Calculated properties

r²SCAN run on GdNiSb [P63/mmc] finished: volume of the conventional unit cell = 258.5 Å³, number of atoms in the cell = 12
LDA run on InAl4AsPSb3 [Cm] finished: conventional cell volume = 521.6 Å³, number of formula units Z = 2, volume per atom = 26.08 Å³
PBEsol run on CuRhAl2 [P4/mmm] finished: conventional cell volume = 52.22 Å³, number of atoms in the cell = 4
SG4 run on HfTaV2Ge2 [P4mm] finished: cell volume V = 92.90 Å³, number of formula units Z = 1
optB88-vdW run on K2WO2F4 [C2/m] finished: cell volume (Z = 2) = 273.9 Å³
MACE-MPA-0 (machine-learned potential) run on La3AlO6 [P3m1] finished: unit cell volume (Z = 1) = 147.5 Å³
r²SCAN run on Al2NP [P3m1] finished: cell volume (4 atoms) = 59.77 Å³
rVV10 run on Se [C2/m] finished: cell volume = 468.4 Å³, number of atoms in the cell = 16, volume per atom = 29.28 Å³
HSE06 run on In3AlSbAs3 [Pmm2] finished: volume of the conventional unit cell = 228.5 Å³, number of formula units Z = 1
r²SCAN0 run on ThSi2-type BaGe2 finished: volume of the conventional unit cell = 336.0 Å³, number of formula units Z = 4
PBE run on DyFe4P12 [Im-3] finished: conventional cell volume = 470.6 Å³, number of atoms in the cell = 34
r²SCAN0 run on Sr7EuMg8O16 [Pm] finished: unit cell volume (Z = 1) = 416.0 Å³, volume per atom = 13.00 Å³